Calculated properties

HSE06 gives YScO3 (P63/mmc) (-0.8% uniaxial strain along [1-100]) a calculated E_g^dir of 4.899 eV.
PBEsol predicts that the point defect H(i)⁰ in stannite-type copper cadmium tin sulfide (32-atom supercell) has a calculated energy separation between the highest filled and lowest empty states of 0.000 eV.